crystal & symmetry & functional & result \\
\hline
La3In4 & #63 & DFT (r2SCAN) & shortest In–In bond length 2.91 Å; closest La–In contact distance 3.27 Å \\
NiAg2Au8 & C2/m & DFT (r2SCAN) & closest Ni–Au contact distance 2.79 Å; shortest Au–Au bond length 2.80 Å; closest Ag–Au contact distance 2.89 Å \\
Sc3Ru2Zn & #164 & DFT (r2SCAN) & closest Sc–Ru contact distance 2.69 Å; closest Sc–Zn contact distance 2.80 Å \\
Mg3NiPd2 & #123 & DFT (r2SCAN) & closest Mg–Ni contact distance 2.64 Å; closest Mg–Pd contact distance 2.72 Å \\
Cs2CeAs2O6 & #12 & r²SCAN+rVV10 & closest As–O contact distance 1.77 Å; closest Ce–O contact distance 2.25 Å; closest Cs–O contact distance 3.07 Å \\
C15H11N3O4S & #4 & r²SCAN+rVV10 & closest H–N contact distance 1.02 Å; closest C–H contact distance 1.08 Å; closest O–N contact distance 1.23 Å; closest C–N contact distance 1.32 Å; shortest C–C bond length 1.37 Å; closest O–S contact distance 1.43 Å \\
Sr2NiPdAs4 & #38 & DFT (r2SCAN) & closest Ni–As contact distance 2.37 Å; closest Pd–As contact distance 2.51 Å; closest Sr–As contact distance 3.22 Å \\
CsTlGeF6 & #149 & DFT (r2SCAN) & closest Ge–F contact distance 1.81 Å; closest Tl–F contact distance 2.73 Å; closest Cs–F contact distance 3.05 Å \\
PuFe2AsN & #63 & DFT (r2SCAN) & closest Fe–N contact distance 1.94 Å; closest Fe–As contact distance 2.42 Å; closest Pu–N contact distance 2.56 Å \\
Nb2NiAl3 & #194 & DFT (r2SCAN) & closest Ni–Al contact distance 2.45 Å; shortest Nb–Nb bond length 2.81 Å \\
Co4Ni7Pt & P-1 & DFT (r2SCAN) & shortest Co–Co bond length 2.41 Å; closest Co–Ni contact distance 2.42 Å; shortest Ni–Ni bond length 2.42 Å; closest Ni–Pt contact distance 2.51 Å \\
AcNiSi3 & #107 & DFT (r2SCAN) & closest Ni–Si contact distance 2.37 Å; closest Ac–Si contact distance 3.21 Å \\
Tl2CaHgF6 & #2 & DFT (r2SCAN) & closest Ca–F contact distance 2.24 Å; closest Hg–F contact distance 2.27 Å; closest Tl–F contact distance 2.78 Å \\
Sc12Co5Bi & #71 & DFT (r2SCAN) & shortest Co–Co bond length 2.14 Å; closest Sc–Co contact distance 2.48 Å; closest Sc–Bi contact distance 3.15 Å \\
Nb5Ru4Si4 & #87 & DFT (r2SCAN) & closest Ru–Si contact distance 2.41 Å; closest Nb–Si contact distance 2.64 Å \\
TiCo6Ga5 & #65 & DFT (r2SCAN) & closest Co–Ga contact distance 2.47 Å; closest Ti–Co contact distance 2.50 Å \\
CsBeP & #129 & r²SCAN+rVV10 & closest Be–P contact distance 2.27 Å; closest Cs–P contact distance 3.37 Å \\
HgCd2S3 & #36 & r²SCAN+rVV10 & closest Cd–S contact distance 2.53 Å; closest Hg–S contact distance 2.55 Å \\
Sc2SiS & #63 & DFT (r2SCAN) & shortest Si–Si bond length 2.50 Å; closest Sc–S contact distance 2.55 Å \\
KYP4O12 (potassium yttrium polyphosphate) & #4 & DFT (r2SCAN) & closest P–O contact distance 1.48 Å; closest Y–O contact distance 2.28 Å; closest K–O contact distance 2.75 Å \\
Ag4BeF6 & #9 & DFT (r2SCAN) & closest Be–F contact distance 1.54 Å; closest Ag–F contact distance 2.20 Å \\
Pd7Au5 & #12 & DFT (r2SCAN) & closest Pd–Au contact distance 2.79 Å; shortest Pd–Pd bond length 2.81 Å \\
Ca3AgGa2 & #65 & DFT (r2SCAN) & closest Ca–Ga contact distance 3.15 Å; closest Ca–Ag contact distance 3.17 Å \\
BaRhF6 (barium hexafluororhodate(IV)) & #225 & DFT (r2SCAN) & closest Rh–F contact distance 1.91 Å; closest Ba–F contact distance 2.58 Å \\